Formula & Space group & System & Method & Remark & Magnetic moment per atom [Bohr magnetons per atom] \\
\hline
SrNiO2 & Cmcm & - & r2SCAN+U & - & 0.00 \\
SnGeC & P-3 & - & r2SCAN & - & 0.00 \\
AlVMoO7 & Pnma & - & r2SCAN & - & 0.00 \\
cubic STO & - & - & HSE06 & - & 0.00 \\
Zr3Ti2Sb3 & P63/mcm & - & r2SCAN & - & 0.00 \\
Ba2TaMoO6 & Fm-3m & - & r2SCAN+U & - & 0.00 \\
CsRbAu2 & R-3m & - & r2SCAN & - & 0.00 \\
CoNi2Zn & Cmmm & - & r2SCAN & - & 0.70 \\
HfCo5 & Cmmm & - & HSEsol & doubtful: the run may have ended in a false, metastable or unconverged electronic or spin state & 1.20 \\
Cs3MnO4 & I-42m & on the lattice of Cs3ReO4 & mTASK & - & 0.25 \\
ZrTa11Ge24 & C222 & - & r2SCAN & - & 0.00 \\
ZrNb3O8 & P-4m2 & - & r2SCAN & - & 0.00 \\
InGeP & Pmn2_1 & - & r2SCAN+rVV10 & - & 0.00 \\
Ti5Pt4Au & P4/mmm & - & r2SCAN & - & 0.00 \\
Sc8HfB12N2F & R3m & - & PBEsol & the magnetic order is undecided & 0.03 \\
K2NaNpO4 & P2/m & - & r2SCAN & - & 0.25 \\
TlMn2Cl5 & Cmcm & - & r2SCAN+U+rVV10 & - & 0.00 \\
AuScGeO5 & Cc & - & r2SCAN & - & 0.00 \\
NpPtSb & F-43m & - & r2SCAN & - & 0.00 \\
TiSn2V3(PO4)6 & P1 & - & r2SCAN+U & - & 0.14 \\
RbBa2V2F11 & I4/mmm & - & r2SCAN+U & - & 0.00 \\
MnAg7 & I4/mmm & - & MS-PBEl & - & 0.00 \\
CaCo4Ga8 & I4/mmm & - & r2SCAN & - & 0.00 \\
YVOSe2 & C2/m & - & r2SCAN & - & 0.40 \\
CrFeP & P-62m & - & r2SCAN & - & 0.00 \\
V5Mn4Co & P4/mmm & - & r2SCAN & - & 0.11 \\
Gd3As2Te & C2/m & - & r2SCAN & the magnetic order is undecided & 0.00 \\
InTiWN2 & P4/nmm & - & r2SCAN & - & 0.00 \\
BeHCl & Cmc21 & - & rev-vdW-DF2 & - & 0.00 \\
PbDy2Te4 & P2/m & - & r2SCAN+rVV10 & 4f moments left out & 0.00 \\
Ce2Zn17 & P6_3/mmc & - & r2SCAN & - & 0.00 \\
platinum(IV) sulfide (PtS2) & Fd-3m & - & r2SCAN+rVV10 & - & 0.00 \\